DFT results

monoclinic Li<sub>3</sub>TaO<sub>4</sub>(001)/rhombohedral GeTe(11-20) interface; r²SCAN+rVV10; work of separation W<sub>sep</sub>: 0.396 J/m2; minimum distance across the interface d<sub>min</sub>: 1.90 Å; interface dipole (ID): -0.889 eV
tetragonal FeNi(100)/rhombohedral Ni<sub>3</sub>Se<sub>2</sub>(01-12) interface; r²SCAN+rVV10; work of separation W<sub>sep</sub>: 3.11 J/m2; minimum distance across the interface d<sub>min</sub>: 2.41 Å; work function of the film minus that of the substrate: -0.96 eV
NaCl-type NdTe(100)/trigonal La<sub>2</sub>O<sub>2</sub>S(01-11) interface; r²SCAN+rVV10 (remark: this method failed a lab check: work of separation); work of separation W<sub>sep</sub>: 0.55 J/m2
orthorhombic InGaN<sub>2</sub>(010) [wurtzite (10-10)]/rock-salt CdO(100) interface; r²SCAN+rVV10; work of separation W<sub>sep</sub>: 1.46 J/m2; minimum distance across the interface d<sub>min</sub>: 2.20 Å; interface dipole (ID): 1.09 eV
hexagonal Hf(0001)/hexagonal Na<sub>3</sub>Sb(0001) interface; r²SCAN+rVV10 (remark: this method failed a lab check: work of separation); work of separation W<sub>sep</sub>: 1.07 J/m2
hexagonal BeO(10-10)/cubic MgSe(100) interface; r²SCAN+rVV10; work of separation W<sub>sep</sub>: 0.441 J/m2; minimum distance across the interface d<sub>min</sub>: 2.16 Å; interface dipole (ID): -0.420 eV
tetragonal CoSn<sub>2</sub>(100)/rhombohedral SbI<sub>3</sub>(0001) interface; r²SCAN+rVV10 (remark: this method failed a lab check: work of separation); work of separation W<sub>sep</sub>: 0.26 J/m2
Fm-3m HfN(100) on Pca21 ZrO2(100); r²SCAN+rVV10 (remark: this method failed a lab check: work of separation); work of separation W<sub>sep</sub>: 2.23 J/m2
hexagonal CdSe(11-20)/M'-GdTaO<sub>4</sub>(010) interface; r²SCAN+rVV10; work of separation W<sub>sep</sub>: 0.59 J/m2; minimum distance across the interface d<sub>min</sub>: 2.35 Å; interface dipole (ID): 0.17 eV
cubic NaBr(100)/orthorhombic SrSi<sub>6</sub>N<sub>8</sub>(100) interface; r²SCAN+rVV10; work of separation W<sub>sep</sub>: 0.582 J/m2; minimum distance across the interface d<sub>min</sub>: 2.27 Å; interface dipole (ID): -1.06 eV
cubic LiBr(100)/tetragonal CdGeAs<sub>2</sub>(100) interface; r²SCAN+rVV10; work of separation W<sub>sep</sub>: 0.226 J/m2; minimum distance across the interface d<sub>min</sub>: 2.99 Å; interface dipole (ID): -0.232 eV
Au(111) on CdF2(111) (fluorite structure); r²SCAN+rVV10 (remark: this method failed a lab check: a work of adhesion's change between two substrates); work of separation W<sub>sep</sub>: 0.62 J/m2; work of adhesion W<sub>ad</sub> (at most 2γ_metal): 0.62 J/m2; contact angle θ: 119 °
tetragonal Zr<sub>3</sub>Si(110)/rhombohedral Ti<sub>2</sub>O<sub>3</sub>(01-12) interface; r²SCAN+rVV10; work of separation W<sub>sep</sub>: 2.77 J/m2; minimum distance across the interface d<sub>min</sub>: 2.18 Å; work function of the film minus that of the substrate: 0.84 eV
Ia-3 La2O3(110) on P-43m Cu3NbSe4(110); r²SCAN+rVV10; work of separation W<sub>sep</sub>: 0.95 J/m2; minimum distance across the interface d<sub>min</sub>: 1.86 Å; interface dipole (ID): -1.51 eV
cubic LaAlO<sub>3</sub>(110)/orthorhombic InGaN<sub>2</sub>(100) [wurtzite (11-20)] interface; r²SCAN+rVV10; work of separation W<sub>sep</sub>: 1.75 J/m2; minimum distance across the interface d<sub>min</sub>: 1.86 Å; interface dipole (ID): -0.89 eV
TiSi<sub>2</sub>(111) [Fddd]/scheelite-type HfGeO<sub>4</sub>(103) interface; r²SCAN+rVV10 (remark: this method failed a lab check: work of separation); work of separation W<sub>sep</sub>: 2.35 J/m2
cubic Fe(100)/monoclinic TiO(20-1) interface; r²SCAN+rVV10; work of separation W<sub>sep</sub>: 4.00 J/m2; minimum distance across the interface d<sub>min</sub>: 1.98 Å; work function of the film minus that of the substrate: 0.970 eV
Ruddlesden-Popper Ba<sub>2</sub>ZrS<sub>4</sub>(001)/tetragonal Ba<sub>3</sub>SiO<sub>5</sub>(001) interface; r²SCAN+rVV10; work of separation W<sub>sep</sub>: 0.755 J/m2; minimum distance across the interface d<sub>min</sub>: 2.39 Å; interface dipole (ID): 1.79 eV
cubic LaPt<sub>2</sub>(100)/cubic CuI(110) interface; r²SCAN+rVV10 (remark: this method failed a lab check: work of separation); work of separation W<sub>sep</sub>: 1.52 J/m2
interface between Ti(0001) and polar orthorhombic hafnia-type HfO<sub>2</sub>(110); r²SCAN+rVV10 (remark: this method failed its lab check); work of separation W<sub>sep</sub>: 2.66 J/m2; work of adhesion W<sub>ad</sub> (at most 2γ_metal): 2.66 J/m2; contact angle θ: 84 °
Cmcm ZrSi(001) on P63/mmc Cr2AlC(0001); r²SCAN+rVV10; work of separation W<sub>sep</sub>: 4.27 J/m2; minimum distance across the interface d<sub>min</sub>: 2.42 Å; work function of the film minus that of the substrate: -1.10 eV
R-3m Ge4As2Te7(0001) on R-3m SnSb2Te4(0001); r²SCAN+rVV10; work of separation W<sub>sep</sub>: 0.389 J/m2; minimum distance across the interface d<sub>min</sub>: 3.61 Å
TiO<sub>2</sub>(110) [P4<sub>2</sub>/mnm]/orthorhombic Ag<sub>2</sub>GeS<sub>3</sub>(010) interface; r²SCAN+rVV10; work of separation W<sub>sep</sub>: 0.744 J/m2; minimum distance across the interface d<sub>min</sub>: 1.84 Å; interface dipole (ID): -0.283 eV
I4/mmm NbPd3(112) on Pmc21 InGaN2(010) [wurtzite (10-10)]; r²SCAN+rVV10 (remark: this method failed a lab check: work of separation); work of separation W<sub>sep</sub>: 3.25 J/m2